When hafnium tantalum silicide (Hf2TaSi2) (space group #127) is calculated with r2SCAN meta-GGA, the unit cell volume (10 atoms) is 170.9 Å³. We ran LAK on Al2As3B (space group #119) and found that its volume of the unit cell is 243.3 Å³, its number of atoms in the cell is 12 and its volume per atom is 20.28 Å³. We ran DFT-LDA on Sn3S2Se4 (space group Cm) and found that its cell volume V (18 atoms) is 425.2 Å³. When intermetallic Hf2Co3Ga (space group #194) is calculated with r2SCAN meta-GGA, the unit cell volume (Z = 2) is 171.4 Å³ and the volume per atom is 14.28 Å³. We ran r2SCAN meta-GGA on B2Be2O5 (space group #43) and found that its volume of the unit cell is 581.0 Å³ and its number of atoms in the cell is 72. We ran DFT (PBE) on indium gallium phosphide (InGa2P3) (space group #146) and found that its volume of the conventional unit cell (hexagonal axes, 36 atoms) is 815.2 Å³. We ran HSE06 hybrid DFT on Be2HgZnSeTe3 (space group Pmm2) and found that its volume of the unit cell is 203.7 Å³ and its number of formula units Z is 1. When thorium copper silicide (ThCu4Si3) (space group #123) is calculated with r2SCAN meta-GGA, the unit cell volume is 123.9 Å³ and the number of atoms in the cell is 8. When intermetallic TaRuCoNi (space group #47) is calculated with r2SCAN meta-GGA (remark: doubtful), the cell volume is 52.31 Å³ and the number of formula units Z is 1. We ran optB88-vdW on HfSe2Te2Ti (space group #10) and found that its unit cell volume is 164.3 Å³, its number of formula units Z is 1 and its volume per atom is 27.39 Å³. When Zn5SeTe4 (space group Imm2) is calculated with DFT (PBEsol), the unit cell volume is 534.5 Å³ and the number of atoms in the cell is 20. When Cl2Hf2In3N (space group #164) is calculated with r2SCAN+rVV10, the unit cell volume (8 atoms) is 174.7 Å³. We ran r2SCAN+rVV10 on lanthanum gold nitride (La2AuN) (space group #62) and found that its unit cell volume (Z = 4) is 403.4 Å³. We ran SevenNet-l3i5 (machine-learned potential) on Y2TiAlO6 (space group P4/mmm) and found that its unit cell volume is 110.1 Å³ and its number of formula units Z is 1. When Sc2SiTe5 (space group P-1) is calculated with r2SCAN+rVV10, the unit cell volume is 973.4 Å³ and the number of formula units Z is 4. We ran mBEEF on CuAlBr4 (space group I-4) and found that its volume of the conventional unit cell is 377.5 Å³, its number of formula units Z is 2 and its volume per atom is 31.46 Å³.